Simulation summary

At the r2SCAN+U level, Ag2F6V [P4_2/mnm] shows a ρ of 4.65 g/cc.

At the HSE level, O9Si4Sr [C2] shows a ρ of 3.733 g/cc, a mean NN distance of 1.698 Å, a unit-cell parameter a of 6.989 Å, a length of lattice vector b of 11.02 Å, a unit-cell parameter c of 4.369 Å and a lattice angle β of the conventional cell of 114.6 deg.

At the r²SCAN level, Ca3Ni4Ga4 [I-43m] shows a ρ of 5.36 g/cc, a decomposition energy ΔEd (compound minus competing phases) of -37 meV per atom, an E_coh of 3.80 eV/atom and a DOS at the Fermi level of 0.40 per eV per atom.

According to r2SCAN+rVV10, Ga2SnTe [I-42d] has a ρ of 5.42 g/cc, a decomposition energy ΔEd (compound minus competing phases) of 41 meV per atom and an E_coh of 3.15 eV/atom.

At the r²SCAN level, Au4Ba3Ge4 [Immm] shows a ρ of 8.78 g/cc, a decomposition energy ΔEd (compound minus competing phases) of 21 meV per atom, an E_coh of 3.85 eV/atom and a DOS at the Fermi level of 0.50 per eV per atom.

At the r²SCAN level, Ga3La5 [P4/ncc] shows a ρ of 6.24 g/cc.

According to r²SCAN, B6Fe12Nd [R-3m] has a ρ of 7.25 g/cc, a decomposition energy ΔEd (compound minus competing phases) of 67 meV per atom and a DOS at the Fermi level of 0.58 per eV per atom.

At the vdW-DF3-opt2 level, LuS2 [P4/nmm] shows a ρ of 7.16 g/cc, a decomposition energy ΔEd (compound minus competing phases) of 33 meV per atom and a DOS at the Fermi level of 0.15 per eV per atom.

According to HSEsol, Sr7Ga16PoTe16Se16 [P1] has a ρ of 5.28 g/cc and a decomposition energy ΔEd (compound minus competing phases) of 42 meV per atom.

According to r²SCAN, LiCa2NiN2 [Pmmm] has a ρ of 3.18 g/cc, a decomposition energy ΔEd (compound minus competing phases) of -6 meV per atom and an E_coh of 4.10 eV/atom.

According to r²SCAN, B2CaH8 [P-4n2] has a ρ of 0.93 g/cc, a decomposition energy ΔEd (compound minus competing phases) of 34 meV per atom and an E_coh of 3.38 eV/atom. Experimentally, B2CaH8 (phase not stated) has a density of 1.069 g/cm³.

According to r2SCAN+rVV10, C14H10Ag2N2O9 [C2/c] has a ρ of 2.54 g/cc.

At the r2SCAN+rVV10 level, Nb3Se4 [P63/m] shows a ρ of 6.50 g/cc, a decomposition energy ΔEd (compound minus competing phases) of -37 meV per atom, an E_coh of 5.48 eV/atom and a DOS at the Fermi level of 0.45 per eV per atom.

At the r²SCAN level, GaO4V [P3_121] shows a ρ of 3.30 g/cc, a decomposition energy ΔEd (compound minus competing phases) of 20 meV per atom and an E_coh of 5.46 eV/atom.

According to r²SCAN, MnRuGa2 [Fm-3m] has a ρ of 8.90 g/cc, a decomposition energy ΔEd (compound minus competing phases) of 79 meV per atom, an E_coh of 4.08 eV/atom and a DOS at the Fermi level of 0.46 per eV per atom.

At the r²SCAN level, AlIrY [Pnma] shows a ρ of 8.94 g/cc, a decomposition energy ΔEd (compound minus competing phases) of -21 meV per atom, an E_coh of 5.96 eV/atom and a DOS at the Fermi level of 0.55 per eV per atom.

According to r²SCAN, B4ReTa [P-6m2] has a ρ of 11.76 g/cc, a decomposition energy ΔEd (compound minus competing phases) of 182 meV per atom, an E_coh of 7.13 eV/atom and a DOS at the Fermi level of 0.19 per eV per atom.

According to r²SCAN, CaCu8P4 [I4/m] (remark: elastically unstable) has a ρ of 5.90 g/cc.

At the r2SCAN+rVV10 level, CdSnSbAs [Cc] shows a ρ of 5.72 g/cc, a decomposition energy ΔEd (compound minus competing phases) of 10 meV per atom and an E_coh of 2.75 eV/atom.

At the r²SCAN level, CoO3Sr2 [Immm] shows a ρ of 5.44 g/cc, a decomposition energy ΔEd (compound minus competing phases) of 6 meV per atom, an E_coh of 5.19 eV/atom and a DOS at the Fermi level of 0.16 per eV per atom.

According to r²SCAN, MgZrO3 [R3c] has a ρ of 4.73 g/cc, a decomposition energy ΔEd (compound minus competing phases) of 48 meV per atom and an E_coh of 6.57 eV/atom.

According to r²SCAN, As2RhSr [Cmcm] has a ρ of 6.63 g/cc, a decomposition energy ΔEd (compound minus competing phases) of 37 meV per atom, an E_coh of 4.14 eV/atom and a DOS at the Fermi level of 0.54 per eV per atom.

According to r²SCAN, tetragonal InLiO2 has a ρ of 5.86 g/cc, a decomposition energy ΔEd (compound minus competing phases) of -42 meV per atom and an E_coh of 4.36 eV/atom.

According to r²SCAN, TaNbB4 [P6/mmm] (1 + 1 superlattice) has a ρ of 9.566 g/cc, a mean NN distance of 2.004 Å, a unit-cell parameter a of 3.095 Å, a unit-cell parameter c of 6.633 Å, a mean separation ⟨d⟩ between tantalum and its 12 closest neighbors of 2.429 Å and a mean separation ⟨d⟩ between niobium and its 12 closest neighbors of 2.447 Å.